{"compound": "SrPbCu16Be7Si7Te32", "space_group": "P-42m, #111", "method": "HSEsol", "total spin moment per formula unit [μB]": 0.00}
{"compound": "Ni2VO4F", "space_group": "P2_1/c, #14", "method": "r²SCAN+U", "total spin moment per formula unit [μB]": 0.00}